r²SCAN run on Sr3Ga2Si2 (space group Immm) finished: Ga–Ga nearest-neighbor distance = 2.45 Å, nearest-neighbour bond length d(Ga–Si) = 2.49 Å, nearest-neighbour bond length d(Sr–Ga) = 3.28 Å
r²SCAN run on Ca3WN4 (space group Pnma) finished: nearest-neighbour bond length d(W–N) = 1.82 Å, nearest-neighbour bond length d(Ca–N) = 2.22 Å
r²SCAN run on monoclinic Li2Sn(OH)6·2H2O (space group P21/c) finished: nearest-neighbour bond length d(O–H) = 0.96 Å, nearest-neighbour bond length d(Li–O) = 1.92 Å, nearest-neighbour bond length d(Sn–O) = 2.06 Å
r²SCAN run on orthorhombic Mo6W5Nb (space group Immm) finished: nearest-neighbour bond length d(W–Mo) = 2.72 Å, nearest-neighbour bond length d(Nb–Mo) = 2.75 Å
r²SCAN run on La3Ir2Si4 (space group C2/m) finished: nearest-neighbour bond length d(Ir–Si) = 2.36 Å, nearest-neighbour bond length d(La–Si) = 3.17 Å, nearest-neighbour bond length d(La–Ir) = 3.18 Å
r²SCAN run on trigonal Tc2MgBa3O9 (space group P-3m1) finished: nearest-neighbour bond length d(Tc–O) = 1.92 Å, nearest-neighbour bond length d(Mg–O) = 2.11 Å, nearest-neighbour bond length d(Ba–O) = 2.84 Å
r²SCAN run on rhombohedral Pt2Ba3O9 (space group R-3c) finished: nearest-neighbour bond length d(Pt–O) = 1.90 Å, nearest-neighbour bond length d(Ba–O) = 2.85 Å
r²SCAN run on tetragonal CuPd3Sr2Ge4 (space group P-4m2) finished: nearest-neighbour bond length d(Cu–Ge) = 2.51 Å, nearest-neighbour bond length d(Pd–Ge) = 2.51 Å, nearest-neighbour bond length d(Sr–Pd) = 3.34 Å
r2SCAN+rVV10 run on triclinic C30H32N6O2 (space group P-1) finished: nearest-neighbour bond length d(C–H) = 1.08 Å, N–N nearest-neighbor distance = 1.30 Å, nearest-neighbour bond length d(C–N) = 1.35 Å, nearest-neighbour bond length d(C–O) = 1.35 Å, C–C nearest-neighbor distance = 1.38 Å
r²SCAN run on TiCoNiAl (space group F-43m) finished: nearest-neighbour bond length d(Co–Al) = 2.54 Å, nearest-neighbour bond length d(Ti–Co) = 2.54 Å, nearest-neighbour bond length d(Ti–Ni) = 2.54 Å
r²SCAN run on orthorhombic MgCu2O4 (space group Cmcm) finished: nearest-neighbour bond length d(Cu–O) = 1.91 Å, nearest-neighbour bond length d(Mg–O) = 2.00 Å
r2SCAN+rVV10 run on ZrNb2Te6 (space group C2/m) finished: nearest-neighbour bond length d(Nb–Te) = 2.72 Å, nearest-neighbour bond length d(Zr–Te) = 2.89 Å
r²SCAN run on monoclinic NbScPb2O6 (space group P21/c) finished: nearest-neighbour bond length d(Nb–O) = 1.99 Å, nearest-neighbour bond length d(Sc–O) = 2.11 Å, nearest-neighbour bond length d(Pb–O) = 2.56 Å
r2SCAN+rVV10 run on orthorhombic CuAsTe3 (space group Cmc21) finished: nearest-neighbour bond length d(Cu–Te) = 2.54 Å, Te–Te nearest-neighbor distance = 2.78 Å, nearest-neighbour bond length d(As–Te) = 2.83 Å
r²SCAN run on tetragonal Al3Ga4AuCa2 (space group P-4m2) finished: nearest-neighbour bond length d(Ga–Al) = 2.49 Å, nearest-neighbour bond length d(Au–Ga) = 2.62 Å, nearest-neighbour bond length d(Ca–Ga) = 3.22 Å
r2SCAN+rVV10 run on hexagonal ScYH2Br4 (space group P-6m2) finished: nearest-neighbour bond length d(Sc–H) = 2.14 Å, nearest-neighbour bond length d(Y–H) = 2.14 Å, nearest-neighbour bond length d(Sc–Br) = 2.80 Å, nearest-neighbour bond length d(Y–Br) = 2.89 Å
r²SCAN run on Ag2BiMnS4 (space group Pmn21) finished: nearest-neighbour bond length d(Mn–S) = 2.29 Å, nearest-neighbour bond length d(Ag–S) = 2.53 Å, nearest-neighbour bond length d(Bi–S) = 2.60 Å
r2SCAN+rVV10 run on monoclinic Ta4AgSe6S2 (space group C2/m) finished: nearest-neighbour bond length d(Ta–S) = 2.43 Å, nearest-neighbour bond length d(Ta–Se) = 2.60 Å, nearest-neighbour bond length d(Ag–Se) = 2.77 Å
r²SCAN run on orthorhombic CrBa2HO3 (space group Immm) finished: nearest-neighbour bond length d(Cr–H) = 1.90 Å, nearest-neighbour bond length d(Cr–O) = 1.99 Å, nearest-neighbour bond length d(Ba–O) = 2.74 Å
r²SCAN run on tetragonal CuNi9Si2 (space group P4/mmm) finished: nearest-neighbour bond length d(Ni–Si) = 2.41 Å, Ni–Ni nearest-neighbor distance = 2.44 Å, nearest-neighbour bond length d(Ni–Cu) = 2.46 Å
r²SCAN run on Fe2CoNi9 (space group P4/mmm) finished: nearest-neighbour bond length d(Co–Ni) = 2.47 Å, nearest-neighbour bond length d(Fe–Ni) = 2.47 Å, Ni–Ni nearest-neighbor distance = 2.47 Å
r2SCAN+rVV10 run on orthorhombic Bi2PdFr2 (space group Cmcm) finished: nearest-neighbour bond length d(Pd–Bi) = 2.75 Å, nearest-neighbour bond length d(Fr–Pd) = 3.46 Å, nearest-neighbour bond length d(Fr–Bi) = 3.96 Å
r²SCAN run on tetragonal Sn4PtRh3La2 (space group P-4m2) finished: nearest-neighbour bond length d(Rh–Sn) = 2.57 Å, nearest-neighbour bond length d(Pt–Sn) = 2.66 Å, nearest-neighbour bond length d(La–Sn) = 3.47 Å
r²SCAN run on monoclinic Zr5Sc12Y (space group C2/m) finished: nearest-neighbour bond length d(Sc–Zr) = 3.18 Å, Sc–Sc nearest-neighbor distance = 3.25 Å, nearest-neighbour bond length d(Y–Zr) = 3.28 Å
r²SCAN run on BaPtIn3 (space group I4mm) finished: nearest-neighbour bond length d(Pt–In) = 2.68 Å, nearest-neighbour bond length d(Ba–In) = 3.60 Å
r²SCAN run on monoclinic Ga2CuMg8 (space group C2/m) finished: nearest-neighbour bond length d(Mg–Cu) = 2.68 Å, nearest-neighbour bond length d(Mg–Ga) = 2.78 Å
r²SCAN run on monoclinic PaNi2Na2S4 (space group C2/m) finished: nearest-neighbour bond length d(Ni–S) = 2.28 Å, nearest-neighbour bond length d(Pa–S) = 2.66 Å, nearest-neighbour bond length d(Na–S) = 2.88 Å
r2SCAN+rVV10 run on triclinic C23H32N4 (space group P1) finished: nearest-neighbour bond length d(C–H) = 1.08 Å, nearest-neighbour bond length d(C–N) = 1.33 Å, C–C nearest-neighbor distance = 1.35 Å
r2SCAN+U+rVV10 run on RbBaCrCl6 (space group P-31c) finished: nearest-neighbour bond length d(Cr–Cl) = 2.37 Å, nearest-neighbour bond length d(Ba–Cl) = 3.07 Å, nearest-neighbour bond length d(Rb–Cl) = 3.20 Å
r2SCAN+rVV10 run on rhombohedral IrSrBaGe (space group R3m) finished: nearest-neighbour bond length d(Ir–Ge) = 2.49 Å, nearest-neighbour bond length d(Sr–Ge) = 3.21 Å, nearest-neighbour bond length d(Ba–Ir) = 3.31 Å
r²SCAN run on α-Ir2CeSi2 finished: nearest-neighbour bond length d(Ir–Si) = 2.41 Å, nearest-neighbour bond length d(Ce–Si) = 3.16 Å
r²SCAN run on monoclinic ordered AuGaSe0.5S1.5 (space group C2) finished: nearest-neighbour bond length d(Ga–S) = 2.30 Å, nearest-neighbour bond length d(Au–S) = 2.32 Å, nearest-neighbour bond length d(Ga–Se) = 2.39 Å